First-principles data

Crystal  Symmetry  System  Functional  Remark  Result
orthorhombic Ba₂Si₅N₈  No. 31  nitrogen-site vacancy (V_N), Wyckoff 2a (0, 0.8, 0.84), at the chemical potential limit that most favors the defect  r2SCAN with HSE06 band edges  -  E_f(q = +2, E_F = E_VBM) -1.00 eV; E_f(q = +1, E_F = E_VBM) -0.42 eV; E_f(q = 0, E_F = E_VBM) 2.67 eV; E_f(q = -1, E_F = E_VBM) 6.16 eV
TiVW  P4/nmm  -  r2SCAN meta-GGA  -  calculated bandgap energy 0.0 eV
triclinic TlMnBr₄  No. 2  -  r2SCAN with spin–orbit coupling  -  magneto-crystalline anisotropy energy density K_MCA 0.47 MJ/m³; magnetocrystalline anisotropy energy 0.53 meV per magnetic atom
Cs2CdSnTe4  Fddd  temperature: 300  Boltzmann equation in r2SCAN+rVV10  -  average lattice thermal conductivity at 300 K (r2SCAN+rVV10) 0.34 W/m-K; 300 K lattice thermal conductivity (LTC) in the lowest-κ direction from r2SCAN Boltzmann transport calculations 0.26 W/m-K; r2SCAN Boltzmann-transport lattice thermal conductivity anisotropy (highest/lowest direction) at 300 K 1.95; mean relative phonon linewidth at 300 K (BTE, r2SCAN) 4.33 %; coherence fraction κ_C/(κ_P + κ_C) at 300 K from r2SCAN BTE calculations 25.12 %
monoclinic iron(III) hydrogen pyrophosphate  No. 14  -  r2SCAN+U  -  maximum spin moment within an atomic sphere 4.02 μ_B; altermagnetic stabilisation energy, min E_other − min E_AM -2.3 meV per magnetic atom
cubic CrFe₄Rh  No. 216  -  r2SCAN meta-GGA  -  average volume per atom 13 Å³ per atom
ScHfPd4Si2  Amm2  -  r2SCAN meta-GGA  -  average volume per atom 16 Å³ per atom
trigonal Na₁₄Cd₂O₉  No. 147  lithium dopant on a cadmium site (Li_Cd)  r2SCAN with HSE06 band edges  further charges may be stable  (-/0) thermodynamic transition level above the valence band edge 1.65 eV; (-/0) thermodynamic transition level below the conduction band edge 1.24 eV
HfO₂-Ta₂O₅-Al₂O₃-ZrO₂ glass (molar ratio 79.8:6.7:5.6:7.9)  -  -  r2SCAN+rVV10  a learned potential made the glass  mass density 8.54 g/cc
HfO₂-TiO₂ glass (40 mol% TiO₂, balance HfO₂)  -  -  r2SCAN+rVV10  a learned potential made the glass  mass density 7.339 g/cc; tensile modulus 137.531 GPa; mean cationic coordination number ⟨CN⟩ 6.110; mean nearest-neighbour bond distance 2.041 angstrom; energy of formation from the elements -3.556 eV atom⁻¹
brookite titanium dioxide  -  strained +4.5% in shear between [100] and [001]  GFN1-xTB (tight binding)  -  ΔE vs. the undeformed cell 4.087 meV per atom; shear stress τ 3.007 GPa
monoclinic Pt₅Se₉Te  No. 8  uniaxial [001] strain of -1.2%  rev-vdW-DF2  -  average DOS within approximately ±0.4 eV of the Fermi level 0.322 states/eV per atom; ΔE vs. the undeformed cell 0.694 meV per atom; longitudinal stress in uniaxial tension (+) or compression (−) -0.860 GPa